Computed values

## scheelite-type calcium molybdate, Li at the Ca position
r2SCAN with HSE06 band edges results
spectral width of the emission at T = 300 K (e⁻ capture, initial q = 0): 0.69 eV

## Ti3O3N2 (Cmcm), N vacancy defect
r2SCAN with HSE06 band edges results
remark: further charges may be stable
emission linewidth at 300 K for hole capture by the +1 charge state: 0.51 eV

## tetragonal yttrium niobate, N at the O position
r2SCAN with HSE06 band edges results
remark: further charges may be stable
spectral width of the emission at T = 300 K (e⁻ capture, initial q = 0): 0.70 eV

## RuMo2Se4 (P-1), F at the Se position, site 2i at 0.28 0.79 0.78
r2SCAN with HSE06 band edges results
remark: further charges may be stable
emission linewidth at 300 K for hole capture by the 0 charge state: 0.29 eV

## Ba2InO3F (P4/nmm), Ba vacancy defect, site 2c at 0.25 0.25 0.38
r2SCAN with HSE06 band edges results
remark: further charges may be stable
spectral width of the emission at T = 300 K (e⁻ capture, initial q = -1): 0.60 eV

## La4Si2O7S3 (I41/amd), La vacancy, site 16h at 0 0.01 0.34
r2SCAN with HSE06 band edges results
spectral width of the emission at T = 300 K (e⁻ capture, initial q = -2): 0.52 eV

## Sr2GaTaO6 (strontium gallium tantalate) (I4/m), Sr vacancy defect
r2SCAN with HSE06 band edges results
remark: further charges may be stable
spectral width of the emission at T = 300 K (e⁻ capture, initial q = -1): 0.70 eV

## Cu3NbSe2S2 (Cmm2), Tb at the Cu position, site 4c at 0.25 0.25 0.48
r2SCAN with HSE06 band edges results
remark: further charges may be stable
spectral width of the emission at T = 300 K (e⁻ capture, initial q = +2): 0.21 eV

## petedunnite (CaZnSi2O6), Zn vacancy defect
r2SCAN with HSE06 band edges results
remark: further charges may be stable
spectral width of the emission at T = 300 K (e⁻ capture, initial q = -1): 0.80 eV

## chalcopyrite BeGeAs2, Ni at the Ge position
r2SCAN with HSE06 band edges results
emission linewidth at 300 K for hole capture by the -2 charge state: 0.20 eV

## InAl3P4 (P-43m), P on In's site
DD-RSH-CAM results
emission linewidth at 300 K for hole capture by the +1 charge state: 0.32 eV

## SrMgSbF (P4/nmm), F vacancy
r2SCAN with HSE06 band edges results
emission linewidth at 300 K for hole capture by the 0 charge state: 0.41 eV